Calculated properties

[DFT-r2SCAN] La1.5Y0.5BiO2 (I4/mmm), random alloy: mean first-shell distance R for La–O pairs = 2.37 Å, mean first-shell distance R for Y–O pairs = 2.24 Å